DFT results

At the PET-OMAD-S (machine-learned potential) level, cubic YAl3N4 in Pm-3m shows a volume of the conventional unit cell of 82.28 Å³ and a number of atoms in the cell of 8.
According to PBE, hexagonal Co2NiCu in P-6m2 has a unit cell volume (4 atoms) of 44.67 Å³.
At the PET-MAD-S 1.6 (machine-learned potential) level, tetragonal ordered CdSe0.25Te0.75 in I-42m shows a unit cell volume of 537.2 Å³, a number of atoms in the cell of 16 and a volume per atom of 33.58 Å³.
At the LAK level, VSn in P213 shows a conventional cell volume (Z = 4) of 146.6 Å³.
According to HSE06, Li2NbN2F in P-3m1 has a unit-cell volume (6 atoms) of 58.92 Å³ and a volume per atom of 9.820 Å³.
According to PET-OMat-S (machine-learned potential), trigonal MgHg7S4Se4 in P3m1 has a conventional cell volume of 454.0 Å³ and a number of formula units Z of 1.
According to r2SCAN, tetragonal Pd5HgAs in P4/mmm has a volume of the conventional unit cell of 114.2 Å³ and a number of formula units Z of 1.
At the MACE-MPA-0 (machine-learned potential) level, monoclinic PdIrSi2 in P2_1/m shows a unit cell volume (Z = 2) of 117.9 Å³.